crystal	space group	method	remark	result
Ti3Ir3Al2	P4/mmm	r2SCAN	the magnetic order is undecided	net magnetic moment 0.6 μB/formula unit
Ti<sub>7</sub>TcO<sub>8</sub>(SO<sub>4</sub>)<sub>8</sub>	P1	r2SCAN	-	magnetic moment 0.00 μB per formula unit
NiMoCl<sub>6</sub>	R-3	WC	-	net moment per formula unit 0.00 μB
La3Ir3Si2	Pnma	r2SCAN	-	M<sub>tot</sub> 0.00 μB per formula unit
ScGaO	P-1	r2SCAN	-	M<sub>tot</sub> 0.00 μB per formula unit
NaGaSeS	Ima2	r²SCAN+rVV10	-	total magnetic moment 0.00 μB per formula unit
SrAs<sub>2</sub>O<sub>6</sub>	P-31m	PBE	-	magnetic moment per formula unit 0.00 μB
RbLiIn<sub>2</sub>F<sub>6</sub>	R3m	r²SCAN+rVV10	-	magnetic moment per formula unit 0.00 μB
SrGeF<sub>6</sub>	P4<sub>2</sub>/m	r2SCAN	-	magnetic moment 0.00 μB per formula unit
Sc3MgC	Pm-3m	r2SCAN	the magnetic order is undecided	magnetic moment 0.96 μB/formula unit
Ti<sub>4</sub>TaNb	P-1	r2SCAN	-	magnetic moment 0.00 μB per formula unit
Ni<sub>2</sub>Mn	P-3m1	PBEsol	not the ground state	magnetic moment 3.24 μB per formula unit
Mo<sub>2</sub>SiO<sub>5</sub>	P6<sub>3</sub>/mmc	r2SCAN	-	magnetic moment 0.00 μB per formula unit
thortveitite-type Sc<sub>2</sub>Ge<sub>2</sub>O<sub>7</sub>	C2/m	HSEsol	-	net magnetic moment 0.00 μB per formula unit
AlThF7	P21	r2SCAN	-	magnetic moment per formula unit 0.00 μB
NaLiCaMo<sub>6</sub>Se<sub>8</sub>	P1	r2SCAN	-	total spin moment 0.00 μB per formula unit
CsK<sub>3</sub>Li<sub>4</sub>Ba<sub>2</sub>Ni<sub>2</sub>As<sub>4</sub>S<sub>4</sub>	Pmmn	r²SCANh	-	magnetic moment per formula unit 0.00 μB
Ba<sub>2</sub>MnSeO<sub>6</sub>	P4/mmm	r²SCAN+rVV10	not the ground state	magnetic moment 3.25 μB/formula unit
Ba<sub>5</sub>Y<sub>3</sub>S<sub>8</sub>	R-3m	r2SCAN	-	net moment 0.00 μB/formula unit
Pt<sub>2</sub>Co<sub>3</sub>Ni<sub>2</sub>Al<sub>7</sub>	P2/m	r2SCAN	another spin order may be lower	magnetic moment 3.59 μB per formula unit
ZrTiPbO2	Cmcm	PBEsol	another spin order may be lower	magnetic moment 0.61 μB per formula unit
RuCo<sub>3</sub>Cu	R3m	MS1	another spin order may be lower	total magnetic moment 5.28 μB/formula unit
BaW<sub>2</sub>O<sub>6</sub>	Cmcm	r²SCANh	-	magnetic moment per formula unit 0.97 μB
Ba3MgAu5	P63/mcm	r2SCAN	-	total spin moment 0.00 μB per formula unit
ZrBeZn	P6<sub>3</sub>mc	r2SCAN	-	magnetic moment 0.00 μB/formula unit
Rb<sub>3</sub>GeOS<sub>2</sub>	C2/m	r²SCAN+rVV10	-	magnetic moment 0.00 μB/formula unit
SiICl	P2<sub>1</sub>/m	r²SCAN+D4	-	total magnetic moment per formula unit 0.00 μB
Sn<sub>2</sub>Se<sub>3</sub>	P-3m1	r²SCAN+rVV10	-	magnetic moment 0.00 μB per formula unit
Mg<sub>3</sub>TeSe<sub>2</sub>	P6<sub>3</sub>/mmc	r²SCAN+rVV10	-	net magnetisation per formula unit 0.00 Bohr magnetons
Ba<sub>3</sub>In<sub>2</sub>O<sub>5</sub>F<sub>2</sub>	I4/mmm	HSE06	-	magnetic moment 0.00 μB per formula unit
FeNiSn	F-43m	MS-PBEl	-	total magnetic moment 3.65 μB per formula unit
Mg<sub>2</sub>CdTe<sub>3</sub>	Imm2	r²SCAN+rVV10	-	total magnetic moment per formula unit 0.00 μB